DFT results

Crystal; Symmetry; Method; Remark; Result
Th2N2S; P-3m1; r2SCAN+SOC; -; "undoped conductivity over relaxation time (a, 900 K) 0.00035 ×10¹⁸ per Ω m s; undoped conductivity over relaxation time (c, 900 K) 0.00012 ×10¹⁸ per Ω m s"
Nb3S5; P1; r2SCAN+SOC; The undoped crystal's own electrons and holes change the coefficient by 10 μV/K or more up to 10²⁰ per cm³ at 300 K, up to 10²⁰ at 600 K and up to 10²⁰ at 900 K, and the second set's often at heavier doping and lower temperature too. Those values hang on the overlap, and on giving electrons and holes the same relaxation time. r2SCAN can close a real gap. HSE06 gives these bands no gap; "undoped conductivity over relaxation time (best conducting, 300 K) 7.4 ×10¹⁸ per Ω m s; undoped conductivity over relaxation time (best conducting, 600 K) 12 ×10¹⁸ per Ω m s; undoped conductivity over relaxation time (best conducting, 900 K) 16 ×10¹⁸ per Ω m s; undoped conductivity over relaxation time (second, 300 K) 5.8 ×10¹⁸ per Ω m s; undoped conductivity over relaxation time (second, 600 K) 10 ×10¹⁸ per Ω m s; undoped conductivity over relaxation time (second, 900 K) 14 ×10¹⁸ per Ω m s"
GeRuSe; Pmn21; r2SCAN+SOC; The undoped crystal's own electrons and holes change the coefficient by 10 μV/K or more up to 10¹⁸ per cm³ at 600 K and up to 10²⁰ at 900 K, and the second set's often at heavier doping and lower temperature too. Those values, of which some even have their sign reversed, hang on the gap, and on giving electrons and holes the same relaxation time. r2SCAN usually makes a gap too narrow. HSE06 gives these bands a gap of 1.10 eV; "undoped conductivity over relaxation time (a, 600 K) 0.020 ×10¹⁸ per Ω m s; undoped conductivity over relaxation time (a, 900 K) 0.34 ×10¹⁸ per Ω m s; undoped conductivity over relaxation time (b, 600 K) 0.025 ×10¹⁸ per Ω m s; undoped conductivity over relaxation time (b, 900 K) 0.40 ×10¹⁸ per Ω m s; undoped conductivity over relaxation time (c, 600 K) 0.012 ×10¹⁸ per Ω m s; undoped conductivity over relaxation time (c, 900 K) 0.22 ×10¹⁸ per Ω m s"
CaBa3Ge2; Ibam; HSE06+SOC; -; "undoped conductivity over relaxation time (a, 300 K) 0.0022 ×10¹⁸ per Ω m s; undoped conductivity over relaxation time (a, 600 K) 0.17 ×10¹⁸ per Ω m s; undoped conductivity over relaxation time (a, 900 K) 0.92 ×10¹⁸ per Ω m s; undoped conductivity over relaxation time (b, 300 K) 0.00050 ×10¹⁸ per Ω m s; undoped conductivity over relaxation time (b, 600 K) 0.037 ×10¹⁸ per Ω m s; undoped conductivity over relaxation time (b, 900 K) 0.21 ×10¹⁸ per Ω m s"
GeSb4S7; P2_1/m; r2SCAN+SOC; The undoped crystal's own electrons and holes change the coefficient by 10 μV/K or more up to 10¹⁸ per cm³ at 900 K, and the second set's often at heavier doping and lower temperature too. Those values hang on the gap, and on giving electrons and holes the same relaxation time. r2SCAN usually makes a gap too narrow. HSE06 gives these bands a gap of 1.58 eV; "undoped conductivity over relaxation time (600 K) 4e-05 ×10¹⁸ per Ω m s; undoped conductivity over relaxation time (900 K) 0.0036 ×10¹⁸ per Ω m s"
PdErP; Pnma; r2SCAN+SOC; The undoped crystal's own electrons and holes change the coefficient by 10 μV/K or more up to 10¹⁹ per cm³ at 300 K, up to 10²⁰ at 600 K and up to 10²⁰ at 900 K, and the second set's often at heavier doping and lower temperature too. Those values, of which some even have their sign reversed, hang on the overlap, and on giving electrons and holes the same relaxation time. r2SCAN can close a real gap. In the DFT code and without spin-orbit coupling, HSE06 gives these bands no gap; "undoped conductivity over relaxation time (a, 300 K) 1.3 ×10¹⁸ per Ω m s; undoped conductivity over relaxation time (a, 600 K) 3.4 ×10¹⁸ per Ω m s; undoped conductivity over relaxation time (a, 900 K) 5.6 ×10¹⁸ per Ω m s; undoped conductivity over relaxation time (b, 300 K) 7.8 ×10¹⁸ per Ω m s; undoped conductivity over relaxation time (b, 600 K) 17 ×10¹⁸ per Ω m s; undoped conductivity over relaxation time (b, 900 K) 26 ×10¹⁸ per Ω m s"
ZrLa2S5; Pnma; r2SCAN+SOC; -; "undoped conductivity over relaxation time (a, 900 K) 0.00044 ×10¹⁸ per Ω m s; undoped conductivity over relaxation time (b, 900 K) 0.00083 ×10¹⁸ per Ω m s; undoped conductivity over relaxation time (c, 900 K) 0.00075 ×10¹⁸ per Ω m s"
MgZnTe2; R3m; r2SCAN+SOC; -; undoped conductivity over relaxation time (900 K) 0.00015 ×10¹⁸ per Ω m s